crystal & symmetry & functional & remark & result \\
\hline
monoclinic MnAlO2(BO3) & P21/c, monoclinic & r²SCAN+U & - & crystal density 4.25 g cm⁻³; formation energy with respect to competing phases 36 meV per atom \\
tetragonal ScZr2In & P4/mmm, tetragonal & r2SCAN & - & crystal density 6.33 g cm⁻³; formation energy with respect to competing phases 40 meV per atom; cohesive energy Ec 4.74 eV/atom; total DOS at the Fermi energy 0.89 per eV per atom \\
tetragonal In4BiAs3 & I-42m, tetragonal & r²SCAN+rVV10 & - & crystal density 6.11 g cm⁻³; formation energy with respect to competing phases 25 meV per atom; cohesive energy Ec 3.04 eV/atom; total DOS at the Fermi energy 0.00 per eV per atom \\
Hf0.73Ti0.27O2 glass & - & r²SCAN+rVV10 & a learned potential made the glass & volumetric mass density 8.17 g cm⁻³ \\